Simulation summary

According to LAK, VCo in Pm-3m, no. 221 has a total spin moment of 1.97 μB/formula unit. According to DFT (LDA), Ni3PdPtCu3 in P4mm (remark: the magnetic order is undecided) has a total spin moment of 0.00 μB/formula unit. At the DFT (r2SCAN) level, Al<sub>3</sub>Ca<sub>2</sub>Si in R-3m, no. 166 shows a total spin moment of 0.00 μB/formula unit. At the hybrid DFT (HSE06) level, tristrontium tungstate in P2<sub>1</sub>/c, no. 14 shows a total spin moment of 0.00 μB/formula unit. According to DFT (LDA), Al<sub>3</sub>FeLu<sub>2</sub> in R-3m, no. 166 has a total spin moment of 1.66 μB/formula unit. According to DFT (PBEsol), pyrite-type rhodium ditelluride has a total spin moment of 0.00 μB/formula unit. At the DFT (r2SCAN) level, Al<sub>2</sub>Cr<sub>3</sub>V<sub>3</sub> in Ia-3d, no. 230 (remark: the magnetic order is undecided) shows a total spin moment of 1.86 μB/formula unit. At the DFT (r2SCAN) level, FeEu<sub>2</sub>P<sub>2</sub> in Ibam, no. 72 (remark: the magnetic order is undecided) shows a total spin moment of 0.00 μB/formula unit. According to optB88-vdW, La2CoN3 in Immm has a total spin moment of 1.98 μB/formula unit. At the DFT (r2SCAN) level, Sr2Ca3 in Ibam shows a total spin moment of 0.58 μB/formula unit. At the DFT (r2SCAN) level, SnAu<sub>2</sub>Ag<sub>3</sub> in Fddd, no. 70 shows a total spin moment of 0.00 μB/formula unit. According to DFT (r2SCAN), GdTa3O9 in Pnma (remark: the magnetic order is undecided) has a total spin moment of 0.00 μB/formula unit. According to DFT (r2SCAN), γ′-trinickel aluminide in Pm-3m, no. 221 has a total spin moment of 0.89 μB/formula unit. At the DFT (r2SCAN) level, Ni<sub>2</sub>LaP<sub>2</sub> in I4/mmm, no. 139 shows a total spin moment of 0.00 μB/formula unit. At the DFT (r2SCAN) level, InMn<sub>2</sub>Li in Fm-3m, no. 225 shows a total spin moment of 0.00 μB/formula unit. According to HSE03, calcite-type vanadium borate has a total spin moment of 2.0 μB/formula unit.